Simulation summary

| Compound | Symmetry | Theory | Result |
|---|---|---|---|
| RbLiF2 | No. 63 | PBEsol | conventional cell volume 241.6 Å³; number of formula units Z 4; volume per atom 15.10 Å³ |
| calcite lutetium borate | - | LDA | unit cell volume (hexagonal axes) 326.0 Å³; number of formula units Z 6 |